{"formula": "ordered Hf0.5Ti0.5Cu2Al", "sg": "P4/mmm", "xc": "r2SCAN meta-GGA", "volume [Å³/atom]": 14.0}
{"formula": "InAu2Sb", "sg": "R-3m", "xc": "r2SCAN meta-GGA", "plasma frequency [eV]": 8.42, "rms Fermi velocity [×10⁵ m/s]": 11.7, "resistivity times mean free path [×10⁻¹⁶ Ω m²]": 8.46, "lowest plasma frequency [eV]": 8.35, "highest plasma frequency [eV]": 8.45, "resistivity times mean free path along best axis [×10⁻¹⁶ Ω m²]": 8.37}
{"formula": "InPtRhLa", "sg": "P-3m1", "xc": "r2SCAN meta-GGA", "colour CIELAB (L*)": 77, "colour CIELAB (a*)": 0.00, "colour CIELAB (b*)": 0.00, "colour CIELAB (C*)": 0.00}
{"formula": "Cu3Hf2Sc3", "sg": "Immm", "xc": "r2SCAN meta-GGA", "plasma frequency [eV]": 3.39, "rms Fermi velocity [×10⁵ m/s]": 2.88, "resistivity times mean free path [×10⁻¹⁶ Ω m²]": 13.8, "lowest plasma frequency [eV]": 2.74, "highest plasma frequency [eV]": 3.99, "resistivity times mean free path along best axis [×10⁻¹⁶ Ω m²]": 11.5}
{"formula": "Sc2MgAg6", "sg": "C2/m", "xc": "r2SCAN meta-GGA", "mean Bader charge (Sc) [e]": 1.57, "mean Bader charge (Mg) [e]": 1.56, "mean Bader charge (Ag) [e]": -0.78}
{"formula": "YSb3S6", "sg": "P21/m", "xc": "r2SCAN+rVV10", "vibrational free energy (50 K) [meV/atom]": 33, "vibrational free energy (100 K) [meV/atom]": 29, "vibrational free energy (200 K) [meV/atom]": 9, "vibrational free energy (298 K) [meV/atom]": -21, "vibrational free energy (600 K) [meV/atom]": -155, "vibrational free energy (1000 K) [meV/atom]": -392}
{"formula": "CdMg2As2", "sg": "P3m1", "xc": "HSE06 hybrid DFT", "computed least direct gap [eV]": 0.99, "computed band gap with spin-orbit coupling [eV]": 0.90}
{"formula": "U2CaO6", "sg": "Immm", "xc": "r2SCAN+U", "electron mass (along c) [m_e]": 1.3, "electron mass (along b) [m_e]": 2.3, "electron mass (along a) [m_e]": 3.6}